First-principles data

According to r²SCAN+rVV10, monoclinic ordered Tl2Te0.5S0.5 [C2/c] has a nearest neighbours (Tl–S) of 2.89 Å and a nearest neighbours (Tl–Te) of 3.22 Å.
According to r²SCAN, rhombohedral Y5N [R-3m] has a nearest neighbours (Y–N) of 2.44 Å and a nearest neighbours (Y–Y) of 3.34 Å.